Computed values

r2SCAN+rVV10 predicts that C18H16O6 (P-1) has an average volume of carbon atoms by Bader partitioning of 8.8 Å³, an average volume of hydrogen atoms by Bader partitioning of 6.1 Å³ and an average volume of oxygen atoms by Bader partitioning of 14.5 Å³.
PET-OMAD-S (machine-learned potential) predicts that ordered PbGe0.5Sn0.5 (Pmm2) has a formation enthalpy of 0.21 eV/atom.
r2SCAN predicts that the random-alloy phase of TiAl0.5Ga0.5 (P4/mmm) has an average nearest-neighbor distance d(Ti–Al) of 2.82 Å, an average nearest-neighbor distance d(Ti–Ga) of 2.81 Å, a mean separation between nearest-neighbor aluminum atoms of 2.79 Å, an average nearest-neighbor distance d(Al–Ga) of 2.79 Å and a mean separation between nearest-neighbor gallium atoms of 2.83 Å.
HSE06 predicts that a (0001) slab of Ba3NiO9Ta2 (P-3m1) (terminated by half a plane of Ni over Ba, from the bulk band edges) has a surface EA of 0.32 eV.
DD-r2SCANH gives Mg2AgInSe4 (I-42m) (-1.5% biaxial strain in the (100) plane) a calculated VBM–CBM gap of 2.67 eV.
r2SCAN+rVV10 with HSE06 band edges gives the P-3m1 CaMg2Bi2 (0001)/R-3m CuAlO2 (01-12) heterointerface a hole barrier from CaMg2Bi2 into CuAlO2 of 2.76 eV.
r2SCAN gives Cl6IrLiNa (P-31c) a distance between the nearest iridium and chlorine atoms of 2.33 Å, a distance between the nearest lithium and chlorine atoms of 2.54 Å and a distance between the nearest sodium and chlorine atoms of 2.80 Å.
phonons at Γ and the response to a field (r2SCAN) predicts that Cu2HgSiTe4 (I-4) has a DC dielectric constant specified in the AMSET settings of 16.6 and an effective polar optical phonon energy ħω_po of 11 meV.
PET-OMAD-S (machine-learned potential) gives B2Rh2Sr (Fddd) a formation enthalpy of -0.57 eV/atom.
r2SCAN+rVV10 predicts that GaSbSe5Sr2 (Cmc2_1) (at a temperature of 600 K) has a Λ_median of heat-carrying phonons of 5.5 nm, a v_median of heat-carrying phonons of 1.7 km s⁻¹ and a median lifetime of heat-carrying phonons of 2.9 ps.
r2SCAN with spin–orbit coupling predicts that Bi4Mg5Sr (P-3m1) has a magnitude of the valence-band spin splitting of 0.00 meV, a spin-splitting parameter α of the valence band of 0.00 eV Å, a spin splitting ΔCB of 0.00 meV and a conduction-band spin-splitting coefficient α of 0.00 eV Å.
r2SCAN+rVV10 gives CrSSe (P6_3mc) a vib. free energy (50 K) of 43 meV atom⁻¹, a vib. free energy (100 K) of 40 meV atom⁻¹, a vib. free energy (200 K) of 27 meV atom⁻¹, a vib. free energy (298 K) of 4 meV atom⁻¹, a vib. free energy (600 K) of -107 meV atom⁻¹ and a vib. free energy (1000 K) of -313 meV atom⁻¹.
PBEsol with spin–orbit coupling gives Mg4RhPtSi2 (P-6m2) a critical temperature Tc (Coulomb pseudopotential μ* = 0.10) of 0.00 K and a critical temperature Tc (Coulomb pseudopotential μ* = 0.16) of 0.00 K.
r2SCAN gives KHTeO3 (P-1) an effective hole mass 16° away from the [011] direction of 1.5 m_0, a mh* (19° from b) of 3.8 m_0 and an effective mass of holes at 12° to the bc-plane normal of 9.8 m_0.
r2SCAN+rVV10 shifted to the HSE06 gap predicts that HgAsS2Br (P21/m) has a direct optical absorption onset E_onset at 10 μm⁻¹ of 1.64 eV and an ideal PCE at 0.5 μm absorber thickness (direct transitions only) of 29.2 %.
r2SCAN predicts that Ca2Pd3ZnGe4 (P-4m2) has an unscreened free-carrier plasma energy ħω_p of 5.32 eV, a smallest eigenvalue of the unscreened plasma frequency tensor of 4.17 eV, a lowest plasmon frequency of 13.81 eV, a plasmonic figure of merit −ε′/ε″ at 633 nm of 1.0, an αs (opaque sample) of 33 % and a luminous transmittance of a 10 nm thick film of 45 %.
rev-vdW-DF2 gives S2Se2VZr (P-3m1) (under biaxial strain of +2% in the (0001) plane, other dimensions fixed) (remark: doubtful: the average over energy may be far from the value at the Fermi level itself, and can even change the other way) a near-Fermi-level density of states (DOS, window half-width ≈ 0.2 eV) of 0.358 states/eV per atom.
rVV10 gives HP1-S2Si a wavenumber of the lowest-lying optical phonon at the Brillouin zone centre (negative if imaginary) of 80.10 1/cm.
HSE06 gives In2O6SnSr (R-3) (remark: doubtful: it includes the strain energy of another functional's geometry) a formation enthalpy of -1.95 eV/atom.
r2SCAN gives C7Mo2Y5 (Cmmm) an Y 4d orbital occupancy per atom of 2.0, a barycentre of the filled part of the Y 4d band referenced to the Fermi energy of -2.88 eV, a Mo 4d orbital occupancy per atom of 4.9, a barycentre of the filled part of the Mo 4d band referenced to the Fermi energy of -2.77 eV, a C 2p orbital occupancy per atom of 3.2 and a barycentre of the filled part of the C 2p band referenced to the Fermi energy of -3.60 eV.
r2SCAN predicts that Fe2GaY (Pmma) has a bulk elastic modulus of 89 GPa.
HSE06 predicts that Au2BiK4P (Amm2) has a volume of 32.8 Å^3/atom.
r2SCAN gives ScAgAl2 (Pnma) an average Bader charge of Sc of 1.47 e, an average Bader charge of Ag of -1.51 e and an average Bader charge of Al of 0.02 e.
r2SCAN predicts that Ca2Cl2MnO2 (I4/mmm) has a near-Fermi-level density of states (DOS, window half-width ≈ 0.2 eV) of 0.218 states/eV per atom, a spin polarization near the Fermi level of -73.76 % and a largest on-site spin moment of 4.087 μB.
r2SCAN predicts that Ba3Au3Zn2 (Cmcm) has an interband imaginary permittivity ε″ at 0.5 eV of 67, an interband imaginary permittivity ε″ at 0.75 eV of 46, an interband imaginary permittivity ε″ at 1 eV of 34, an interband imaginary permittivity ε″ at 1.25 eV of 22, an interband imaginary permittivity ε″ at 1.5 eV of 19 and an interband imaginary permittivity ε″ at 2 eV of 12.
r2SCAN gives AlCuGe2La (I-4m2) a germanium electric field gradient (Vzz) of 10.0 ×10²¹ V/m², an EFG asymmetry (Ge) of 0.12, a Ge NQCC (absolute value) of 47.5 MHz and a highest-frequency Ge NQR line of 7.90 MHz.
r2SCAN gives AsCa2K2P (P-4m2) an electron effective mass of 0.30 m_0.
r2SCAN predicts that CoMn3V4 (Pmmm) has an unscreened free-carrier plasma energy ħω_p of 3.58 eV, a smallest eigenvalue of the unscreened plasma frequency tensor of 3.23 eV, a lowest plasmon frequency of 15.87 eV, an αs (opaque sample) of 43 %, a luminous transmittance of a 10 nm thick film of 19 % and a width of the energy range where the principal components of Re ε differ in sign of 0.00 eV.
vdW-DF2 gives CeTeF (P4/nmm) a volume of 25.2 Å^3/atom.
PBEsol+DMFT at 600 K with a fixed double counting gives CrN3Nb2 (P-62m) a relative DMFT spectral weight of the magnetic ions at the poorer gap edge (taken as 0 for no gap or a gap set by a wide band) of 0.00 %.
r2SCAN+U predicts that pseudobrookite CoO5Ti2 has a mean-field ordering temperature of 50 K, a Curie-Weiss temperature θCW of -48 K, a bandwidth of the spin-wave dispersion of 8.9 meV and a highest magnon speed of 4.7 km s⁻¹.
r2SCAN with HSE06 band edges predicts that a Ca vacancy in Ca3P14Si8 (P2_1/c) (on the 4e position, fractional coordinates 0.33, 0.15, 0.83) (remark: further charges may be stable) has a ZPL energy for electron capture by the -1 charge state of 1.01 eV, a reorganization energy for electron capture by the q = -1 defect of 0.12 eV, a ⟨ħω⟩ (e⁻ capture, initial q = -1) of 31 meV, a lower bound on the Huang–Rhys factor S for electron capture in charge state -1 of 4.0, a classical barrier for nonradiative electron capture in the -1 charge state of 1.60 eV and a vertical emission energy for radiative electron capture by the -1 state of 0.89 eV.